Crystal & Symmetry & Theory & Result \\
\hline
Nb$_{3}$Ga & Cmcm & DFT (PBEsol) & unit cell volume 268.2 Å³; number of atoms in the cell 16 \\
AgCrS2 & R3m & DFT (r2SCAN) & unit cell volume (hexagonal axes, Z = 3) 219.7 Å³; volume per atom 18.31 Å³ \\